At the r2SCAN level, TiRhCu (C2/c, #15) shows a field gradient Vzz (Ti) of 1.98 ×10²¹ V/m², a field gradient's asymmetry (Ti) of 0.49, a quadrupole coupling size (Ti) of 11.8 MHz, a highest NQR line (Ti) of 2.47 MHz, a field gradient Vzz (Rh) of 9.90 ×10²¹ V/m² and a field gradient's asymmetry (Rh) of 0.83.
According to r2SCAN, YScNi2B2C2 (P4mm) has a field gradient Vzz (Ni) of 4.10 ×10²¹ V/m², a field gradient's asymmetry (Ni) of 0.06, a quadrupole coupling size (Ni) of 16.1 MHz and a highest NQR line (Ni) of 8.04 MHz.
At the r2SCAN+rVV10 level, trigonal Cs3Bi2Br9 shows a field gradient Vzz (Bi) of -2.78 ×10²¹ V/m², a field gradient's asymmetry (Bi) of 0.00, a quadrupole coupling size (Bi) of 28.4 MHz and a highest NQR line (Bi) of 4.73 MHz.
At the r2SCAN level, CdZnSeS (P3m1, #156) shows a field gradient Vzz (Cd) of -2.27 ×10²¹ V/m², a field gradient's asymmetry (Cd) of 0.00, a field gradient Vzz (Zn) of -0.176 ×10²¹ V/m², a field gradient's asymmetry (Zn) of 0.00, a quadrupole coupling size (Zn) of 0.518 MHz and a highest NQR line (Zn) of 0.155 MHz.
According to r2SCAN+rVV10, CsTl(SeH)2 (I4/m, #87) has a field gradient Vzz (Cs) of -2.49 ×10²¹ V/m², a field gradient's asymmetry (Cs) of 0.00, a quadrupole coupling size (Cs) of 0.206 MHz, a highest NQR line (Cs) of 0.044 MHz, a field gradient Vzz (Tl) of -1.75 ×10²¹ V/m² and a field gradient's asymmetry (Tl) of 0.00.
At the r2SCAN+rVV10 level, C36H26Cl2N2O8 (P-1, #2) shows a field gradient Vzz (N) of 2.47 ×10²¹ V/m², a field gradient's asymmetry (N) of 0.67, a quadrupole coupling size (N) of 1.22 MHz, a highest NQR line (N) of 1.12 MHz, a field gradient Vzz (Cl) of 34.5 ×10²¹ V/m² and a field gradient's asymmetry (Cl) of 0.15.
According to r2SCAN+rVV10, Ca4AuBiO (I4mm, #107) has a field gradient Vzz (Bi) of 9.18 ×10²¹ V/m², a field gradient's asymmetry (Bi) of 0.00, a quadrupole coupling size (Bi) of 93.7 MHz, a highest NQR line (Bi) of 15.6 MHz, a field gradient Vzz (O) of 1.81 ×10²¹ V/m² and a field gradient's asymmetry (O) of 0.00.
At the r2SCAN+rVV10 level, Rb4OSe (Fddd, #70) shows a field gradient Vzz (Rb) of -5.35 ×10²¹ V/m², a field gradient's asymmetry (Rb) of 0.35, a quadrupole coupling size (Rb) of 17.3 MHz, a highest NQR line (Rb) of 8.81 MHz, a field gradient Vzz (O) of 3.61 ×10²¹ V/m² and a field gradient's asymmetry (O) of 0.46.
At the r2SCAN level, YScMg2Ag4 (R-3m, #166) shows a field gradient Vzz (Y) of -0.41 ×10²¹ V/m², a field gradient's asymmetry (Y) of 0.00, a field gradient Vzz (Sc) of -0.24 ×10²¹ V/m², a field gradient's asymmetry (Sc) of 0.00, a quadrupole coupling size (Sc) of 1.29 MHz and a highest NQR line (Sc) of 0.277 MHz.
According to r2SCAN, Ti3Sn (Cmcm) has a field gradient Vzz (Sn) of 2.34 ×10²¹ V/m² and a field gradient's asymmetry (Sn) of 0.97.
According to r2SCAN, Zn2Ga5 (R-3m) has a field gradient Vzz (Zn) of 2.30 ×10²¹ V/m², a field gradient's asymmetry (Zn) of 0.00, a quadrupole coupling size (Zn) of 6.80 MHz and a highest NQR line (Zn) of 2.04 MHz.
According to r2SCAN, BaGaH5 (P21, #4) has a field gradient Vzz (Ba) of 4.07 ×10²¹ V/m², a field gradient's asymmetry (Ba) of 0.75, a quadrupole coupling size (Ba) of 23.2 MHz, a highest NQR line (Ba) of 12.6 MHz, a field gradient Vzz (Ga) of -4.08 ×10²¹ V/m² and a field gradient's asymmetry (Ga) of 0.07.
At the r2SCAN level, Sr2Pt4CuSb3 (P-4m2, #115) shows a field gradient Vzz (Sr) of -0.31 ×10²¹ V/m², a quadrupole coupling size (Sr) of 2.28 MHz, a highest NQR line (Sr) of 0.379 MHz, a field gradient Vzz (Cu) of 1.68 ×10²¹ V/m² and a field gradient's asymmetry (Cu) of 0.00.
According to r2SCAN, Zr2IrIn (P4/mmm, #123) has a field gradient Vzz (Zr) of -0.56 ×10²¹ V/m², a field gradient's asymmetry (Zr) of 0.00, a field gradient Vzz (In) of -13.6 ×10²¹ V/m² and a field gradient's asymmetry (In) of 0.00.
At the r2SCAN level, Mg6ZnIn2 (P-62m, #189) shows a field gradient Vzz (Zn) of 3.83 ×10²¹ V/m², a field gradient's asymmetry (Zn) of 0.00, a quadrupole coupling size (Zn) of 11.3 MHz, a highest NQR line (Zn) of 3.39 MHz, a field gradient Vzz (In) of 12.7 ×10²¹ V/m² and a field gradient's asymmetry (In) of 0.00.
According to r2SCAN, WNi2RhPt2 (Pmc21, #26) has a field gradient Vzz (W) of 9.61 ×10²¹ V/m², a field gradient's asymmetry (W) of 0.39, a field gradient Vzz (Rh) of -4.06 ×10²¹ V/m² and a field gradient's asymmetry (Rh) of 0.48.